DFT-r2SCAN gives Tl2W2O7 (P-1, no. 2) a volumetric mass density of 7.99 g/cm³, an E_compound − E_competing phases of 29 meV per atom and a cohesive energy per atom of 5.59 eV/atom. DFT-r2SCAN predicts that K3Cu8Co2S8 (I4/mmm, no. 139) has a volumetric mass density of 4.50 g/cm³, a cohesive energy per atom of 3.75 eV/atom and an electronic DOS g(EF) of 0.432 per eV per atom. r2SCAN+rVV10 gives Si22.9Al15.3O48.2N13.6 glass (remark: a learned potential made the glass) a gravimetric density of 2.826 g/cm³, an elastic modulus of 136.230 GPa, an average coordination number of the cations of 4.154, an average bond length of 1.730 Å and a ΔE_form of -2.564 eV/atom. DFT-r2SCAN gives Sc6ZrTa (Pmm2, no. 25) a volumetric mass density of 4.868 g/cm³, a nearest-neighbor distance averaged over all atoms of 3.114 Å, a lattice parameter a of 5.065 Å, a cell parameter along the b axis of 6.474 Å, a unit cell dimension c of 5.638 Å and an average distance from the Ta site to its 12 nearest neighbors of 3.168 Å. DFT-r2SCAN gives BaTh2O2N2 (R-3m, no. 166) a volumetric mass density of 8.83 g/cm³, an E_compound − E_competing phases of 46 meV per atom and a cohesive energy per atom of 6.74 eV/atom. DFT-r2SCAN gives Lu5In5Te8Se2 (R3m) a volumetric mass density of 6.83 g/cm³, an E_compound − E_competing phases of 50 meV per atom and a cohesive energy per atom of 3.97 eV/atom. DFT-r2SCAN gives TaNbO4 (I41md, no. 109) a volumetric mass density of 7.92 g/cm³, an E_compound − E_competing phases of 81 meV per atom and a cohesive energy per atom of 7.09 eV/atom. DFT-r2SCAN predicts that SrHfSe3 (Amm2, no. 38) has a volumetric mass density of 5.878 g/cm³, a nearest-neighbor distance averaged over all atoms of 2.679 Å, a lattice parameter a of 5.197 Å, a cell parameter along the b axis of 7.277 Å, a unit cell dimension c of 7.515 Å and an average distance from the Sr site to its 12 nearest neighbors of 3.713 Å. DFT-r2SCAN predicts that HfTiNi2H6 (Amm2, no. 38) has a volumetric mass density of 8.04 g/cm³, an E_compound − E_competing phases of 0 meV per atom, a cohesive energy per atom of 3.83 eV/atom and an electronic DOS g(EF) of 0.25 per eV per atom. DFT-r2SCAN predicts that Au3Cu (Pmmn, no. 59) (remark: doubtful: two programs disagree under PBEsol) has a volumetric mass density of 16.79 g/cm³. DFT-r2SCAN predicts that HgCd2O3 (Imm2) has a volumetric mass density of 7.81 g/cm³. DFT-r2SCAN gives Ag16Cu8PtO4(PO4)7 (P1, no. 1) a volumetric mass density of 6.41 g/cm³, an E_compound − E_competing phases of 109 meV per atom and a cohesive energy per atom of 4.19 eV/atom.